{"formula": "CaCuGe", "sg": "P6₃/mmc, #194", "xc": "r2SCAN", "resistivity–mean free path product along the worst axis [×10⁻¹⁶ Ω m²]": 20.0, "degree of transport spin polarisation [%]": -19}
{"formula": "SnS", "sg": "I41md", "xc": "MS1", "DOS near EF (about ±0.2 eV) [states/eV per atom]": 0.148}
{"formula": "CrRu₂Co", "sg": "P4/mmm, #123", "case": "Bᵢ⁰ center, 32-atom host supercell", "xc": "PBEsol", "DOS near EF (about ±0.4 eV) [states/eV per atom]": 1.056, "maximum spin magnetic moment on a single atom [μ_B]": 0.000}
{"formula": "CsAgCdSe₂", "sg": "I4̄m2, #119", "case": "lattice parameters set to CsAgCdTe₂ values", "xc": "GW (G0W0@r2SCAN)", "theoretical minimum direct band gap [eV]": 1.715, "median energy of optical excitations [eV]": 5.974}